ZrTaC2 (P4/mmm) was studied in PBE, where its volume of the unit cell equals 48.19 Å³ and its number of formula units Z equals 1.
TlSb (P63mc) was studied in r2SCAN, where its unit cell volume equals 150.2 Å³ and its number of atoms in the cell equals 4.
Within revPBE+D3(BJ), Al2SSe (P-3m1) is found to have a conventional cell volume of 179.1 Å³ and a number of atoms in the cell of 8.
potassium magnesium fluoride (K3Mg2F7) (I4/mmm) was studied in r2SCAN+rVV10, where its unit cell volume (24 atoms) equals 326.9 Å³.
Within WC, Hg3IS (Pm-3m) is found to have a conventional cell volume of 144.8 Å³ and a number of atoms in the cell of 5.
intermetallic CsLi2AcBi2 (P-3m1) was studied in r2SCAN+rVV10, where its unit-cell volume equals 209.2 Å³ and its number of formula units Z equals 1.
Within PBE0, Fe2Mo3O8 (P63mc) is found to have a unit cell volume (26 atoms) of 289.6 Å³ and a volume per atom of 11.14 Å³.
Within SevenNet-0 (machine-learned potential), intermetallic Ta2Nb3Ru (Cmmm) is found to have a cell volume of 422.6 Å³ and a number of formula units Z of 4.
cesium rubidium oxide (CsRbO2) (P6_3/mmc) was studied in r2SCAN, where its volume of the conventional unit cell equals 188.1 Å³, its number of formula units Z equals 2 and its volume per atom equals 23.51 Å³.
Zn2GeO4 (R-3) was studied in MACE-MPA-0 (machine-learned potential), where its conventional cell volume (hexagonal axes, Z = 18) equals 1758 Å³.
Re7CN2 (P-6m2) was studied in PBEsol, where its volume of the conventional unit cell equals 116.4 Å³, its number of formula units Z equals 1 and its volume per atom equals 11.64 Å³.
Within PET-OMat-S (machine-learned potential), Co2GeNi2Si3 (Pm) is found to have a unit cell volume of 98.47 Å³ and a number of atoms in the cell of 8.
W15Mo16Cr (F-43m) was studied in r2SCAN, where its unit-cell volume (128 atoms) equals 2001 Å³.
KAg7Al8O16 (P1) was studied in r2SCANh, where its unit-cell volume (32 atoms) equals 410.9 Å³.
Within PBEsol, rubidium mercury indium fluoride (RbHgInF6) (P312) is found to have a volume of the conventional unit cell (Z = 1) of 177.4 Å³.
Within r2SCAN, MgS3Se3Zn5 (P3m1) is found to have a unit-cell volume (Z = 1) of 260.0 Å³.
Within PET-MAD-S 1.6 (machine-learned potential), zirconium titanium oxide (Zr3TiO8) (I-42m) is found to have a conventional cell volume of 265.6 Å³ and a number of atoms in the cell of 24.
Within PBEsol, hexagonal lanthanum oxide (P-3m1) is found to have a volume of the unit cell of 80.04 Å³ and a number of atoms in the cell of 5.
barium lead zirconium oxide (BaPbZr2O6) (Pmm2) was studied in PBEsol, where its cell volume (10 atoms) equals 145.7 Å³.
Within SOGGA, intermetallic W2RhAl (I4/mmm) is found to have a unit cell volume (Z = 2) of 117.0 Å³ and a volume per atom of 14.63 Å³.
Fe3GeN (I4/mcm) was studied in r2SCAN, where its unit cell volume (Z = 4) equals 224.4 Å³.
beta-Cr2N (P-31m) was studied in PET-OMAD-S (machine-learned potential), where its cell volume V (9 atoms) equals 83.64 Å³.
ClGa2Sb (R-3m) was studied in PET-MAD-S 1.6 (machine-learned potential), where its cell volume V (hexagonal axes, 12 atoms) equals 293.1 Å³ and its volume per atom equals 24.42 Å³.
magnesium zinc telluride (MgZn3Te4) (P3m1) was studied in r2SCAN+D4, where its cell volume (8 atoms) equals 235.7 Å³.